CdSiAs2 in Pna21
functional: DD-RSH-CAM with spin-orbit coupling
calculated difference between the lowest direct and fundamental band gaps (E_dir − E_g) in DD-RSH-CAM: 0.00 eV

BaSrTiO4 in C2/m
functional: r²SCAN
volume: 17 Å^3/atom

(011)-oriented Sr2Pd2Tl surface in Immm
functional: r²SCAN
workfunction: 2.6 eV

RbYTe2 in P63/mmc
functional: derived from a calculation of effective masses (r2SCAN on HSE06's structure, without spin-orbit coupling)
complexity factor N_v*K* for electrons: 4.1

alpha-glycine (C2H5O2N)
functional: r2SCAN+D4
N EFG V_zz: 2.68 10²¹ V/m²
field-gradient asymmetry (V_xx − V_yy)/V_zz at the N nucleus: 0.53
highest nuclear quadrupole resonance frequency of nitrogen-14: 1.170 MHz

Al2PAs in P3m1, -1.2% biaxial strain in the (11-20) plane
functional: PBEsol
lowest optical phonon frequency at Γ (imaginary shown as negative): 78.10 1/cm
average lattice thermal conductivity at 300 K: 43.28 W/(m·K)
κ_L (⊥ c, 300 K): 47.84 W/(m·K)
c-axis component of the lattice thermal conductivity tensor at 300 K: 34.16 W/(m·K)
κ_l,avg (300 K, no isotope scattering): 43.28 W/(m·K)

ordered Si0.5Ge0.5 in P3m1, under biaxial strain of +1.2% in the (0001) plane
functional: LAK
energy relative to the unstrained structure: 3.992 meV/atom
avg. in-plane stress (+ = tension): 2.358 GPa

MgGeO2 in R-3m
functional: SevenNet-0 (machine-learned potential)
elastic modulus C44: 23.41 GPa
Voigt-Reuss-Hill Poisson ratio ν_VRH: 0.361
speed of sound (longitudinal, polycrystalline): 6.309 km/s
v_t (polycrystal): 2.941 km/s
elastic-constant Debye temperature T_D: 441.8 K

SrSbBr2F5 in P-1
functional: r2SCAN+rVV10
E_form: -2.5 eV/atom

LiTaF6 in Fm-3m
functional: PBEsol
net spin moment: 0.0 μ_B/atom

LuMnCo in Imma
functional: r²SCAN
largest site-resolved magnetic moment: 3.23 μB
magnetisation μ_0M: 0.95 T
Fermi-level spin polarization magnitude: 54 %
ferromagnetic stabilization energy relative to the lowest competing magnetic order: 38 meV per magnetic atom

Ti2PtH2 in I4/mmm
functional: r²SCAN
remark: the magnetic order is undecided
largest site-resolved magnetic moment: 0.15 μB
magnetisation μ_0M: 0.13 T
Fermi-level spin polarization magnitude: 31 %
ferromagnetic stabilization energy relative to the lowest competing magnetic order: 3.3 meV per magnetic atom

ScCrC2 in P63/mmc
functional: PBE
shear modulus G: 133.2 GPa
E-modulus: 330 GPa

SrCuSi in P-6m2
functional: r2SCAN, from the Fermi surface
directionally averaged Drude plasma energy: 4.90 eV

CrHf2CN2 in C2/m
functional: r²SCAN
largest site-resolved magnetic moment: 2.19 μB
magnetisation μ_0M: 0.36 T
Fermi-level spin polarization magnitude: 46 %
ferromagnetic stabilization energy relative to the lowest competing magnetic order: 5 meV per magnetic atom

SICl3 in I-43m
functional: r2SCAN+D4
theoretical density: 2.67 g/cc
E_compound − E_competing phases: 141 meV/atom

AgBiS2 in R-3m
functional: r²SCAN
clamped-ion dielectric permittivity ε(∞): 14.64
wavenumber of the softest optical phonon: 61 1/cm
highest Γ-point phonon frequency including LO–TO splitting: 253 1/cm
frequency of Ag vibrating in phase with its periodic images: 62 1/cm

Cr2MnRu3Ge2 in P-4m2
functional: PBEsol
E_form: -0.1 eV/atom

RbNaSrBr4 in Imma
functional: r²SCAN
theoretical density: 3.00 g/cc
E_compound − E_competing phases: 68 meV/atom
cohesive energy of the solid: 3.35 eV/atom

L12 LaPd3 in Pm-3m, under biaxial strain of -2.4% in the (001) plane
functional: r²SCAN
lowest optical phonon frequency at Γ (imaginary shown as negative): 89.15 1/cm

Mn3CrS4 in C2/c
functional: r²SCAN
net spin moment: 0.0 μ_B/atom

SnCN2 in R-3m
functional: GW (G0W0 from PBEsol)
calculated energy gap: 0.9 eV

Ta2Si in I4/mcm
functional: PBE
density of states within about 0.2 eV of the Fermi energy: 0.562 states/eV per atom

Li2GeO3 in P61
functional: r²SCAN
E_compound − E_competing phases: 15 meV/atom